DFT results

Formula, Symmetry, Case, Functional, Remark, Result
La3Cu3Si, C2/m, -, r2SCAN, -, states at the Fermi level per eV per atom of its element (La 5d) 0.96; states at the Fermi level per eV per atom of its element (La 4f) 0.091; states at the Fermi level per eV per atom of its element (Cu 3d) 0.078; states at the Fermi level per eV per atom of its element (Si 3p) 0.34
ZnGe2F6, C2/c, -, r2SCAN+rVV10, -, hole mass (at 15° from c) 1.0 m_e; hole mass (along b) 2.1 m_e; hole mass (at 15° from the normal to the bc plane) 5.1 m_e
MgNb3S6, P6_322, -, r2SCAN, -, shear modulus 49.8 GPa; Young's modulus 122 GPa; Poisson ratio 0.23; density 4.35 g/cm³; hydrostatic bulk modulus 71.1 GPa; universal anisotropy index 0.76
Mg2Ir2Ge, C2/c, -, r2SCAN, -, density 9.53 g/cm³; energy above competing phases 5 meV/atom; cohesive energy 4.78 eV/atom; states at Fermi level 0.15 per eV per atom
Hf2NbCo9, R-3m, -, PET-OMat-S (machine-learned potential), -, elastic constant C44 76.02 GPa; Poisson's ratio (Hill average) 0.300; longitudinal speed of sound in a polycrystal 5.123 km/s; transverse speed of sound in a polycrystal 2.739 km/s; elastic Debye temperature 390.0 K
Zn2FeAl3O8, R-3m, -, r2SCAN+U, -, formation energy -2.65 eV per atom
Sr2NbMoO6, C2/m, -, r2SCAN+U, -, electron mass (normal to the bc plane) 0.52 m_e; electron mass (along c) 1.0 m_e; electron mass (along b) 1.0 m_e
Ti2N, Pmmn, -, PET-OMat-S (machine-learned potential), -, lowest optical phonon at the zone centre (negative if imaginary) 181.7 cm⁻¹
β-SrCN2, -, holes, r2SCAN + spin-orbit coupling, -, Seebeck coefficient at 600 K (doping 1e+18 per cm³) 710 μV/K; Seebeck coefficient at 600 K (doping 1e+19 per cm³) 512 μV/K; Seebeck coefficient at 600 K (doping 1e+20 per cm³) 318 μV/K; Seebeck coefficient at 600 K (doping 1e+21 per cm³) 151 μV/K
kotoite-type Mg3(BO3)2, -, -, r2SCAN, -, bulk modulus 136 GPa
RbSbO(OH)4, P-1, -, r2SCAN, -, hole mass (at 26° from [1−11]) 14 m_e; hole mass (at 14° from the normal to the ac plane) 23 m_e; hole mass (at 18° from c) 33 m_e
La3Ag9Au2, Immm, -, r2SCAN, -, states at the Fermi level 0.50 per eV per atom
MgRhGa4, Pmma, -, r2SCAN, -, interband ε2 (3 eV) 20; interband ε2 (5 eV) 7.4
Ba2Sr, Immm, -, r2SCAN, -, permittivity at 633 nm (ε1) -5.7; permittivity at 633 nm (ε2) 8.5
TaVRu2, P4/mmm, -, r2SCAN, -, unscreened plasma energy of free electrons 5.61 eV; least unscreened plasma energy over polarisations 4.65 eV; lowest plasmon 10.30 eV; sunlight absorbed by an opaque piece 38 %; daylight through a 10 nm film 12 %; width of hyperbolic range 0.00 eV
SrCaZnGe, F-43m, -, r2SCAN, -, permittivity at 633 nm (ε1) -6.9; permittivity at 633 nm (ε2) 17
Sc2Au4ZnGa, R-3m, "(11-20) surface, 6.9 Å film", r2SCAN, -, surface energy 1.07 J/m²
La3PSe2, C2/c, -, r2SCAN+rVV10, -, reflectance (450 nm) 22 %; reflectance (550 nm) 16 %; reflectance (633 nm) 8 %; reflectance (650 nm) 7 %
Li2O2, Pnma, -, r2SCAN, -, vibrational free energy (50 K) 74 meV/atom; vibrational free energy (100 K) 74 meV/atom; vibrational free energy (200 K) 68 meV/atom; vibrational free energy (298 K) 56 meV/atom; vibrational free energy (600 K) -16 meV/atom; vibrational free energy (1000 K) -165 meV/atom
CsTaW3O12, R-3, -, HSE06, -, formation energy -2.34 eV per atom
ordered Al0.75Ga0.25N, P-4m2, -, r2SCAN, -, volume 10.7 Å³ per atom
Sr2BeSi2O7, P-42_1m, -, HSE06, -, calculated band gap 6.80 eV
YFeW2O8, P-1, -, r2SCAN+U, -, formation energy -2.48 eV per atom
AgAuIn2Te4, Fmm2, -, PBEsol, doubtful, mean electronic relative permittivity 9.661; long-wavelength refractive index (mean over directions) 3.108
YCo2Ga2, P4/nmm, -, r2SCAN, -, permittivity at 633 nm (ε1) -6.6; permittivity at 633 nm (ε2) 16
Ag2Zn2AlInSe6, P1, -, LDA, doubtful: it includes the strain energy of another functional's geometry, formation energy -0.46 eV per atom
Bi3In5S12, C2/m, In interstitial, r2SCAN with HSE06 band edges, further charges may be stable, emission width at 300 K (hole capture at charge +1) 0.37 eV
Sc4Pt2Ga5, P2/m, -, r2SCAN, -, elastic constant (C11) 193 GPa; elastic constant (C12) 58.3 GPa; elastic constant (C13) 72.5 GPa; elastic constant (C22) 112 GPa; elastic constant (C23) 71.5 GPa; elastic constant (C33) 183 GPa
Tm2Ni2Sn (2 0 1), P4/mbm, "outermost layer Ni, subsurface Tm", r2SCAN, -, tensile surface stress averaged over directions 1.4 N/m
antiperovskite Ca3SnO, Pm-3m, (110) plane strained biaxially by +0.75%, r2SCAN, -, lowest optical phonon at the zone centre (negative if imaginary) 96.75 cm⁻¹
Zr2Rh2Ge, C2/c, -, r2SCAN, -, "electrons per atom (filled shells, Zr 4d) 2.9; band centre from the Fermi level (filled shells, Zr 4d) -2.36 eV; electrons per atom (filled shells, Rh 4d) 8.3; band centre from the Fermi level (filled shells, Rh 4d) -2.84 eV; electrons per atom (filled shells, Ge 4s) 1.3; band centre from the Fermi level (filled shells, Ge 4s) -9.47 eV"
K2MnF6, Fm-3m, "substitutional Cs on the K site, site fraction 1/8", HSE06, -, substitution energy 0.10 eV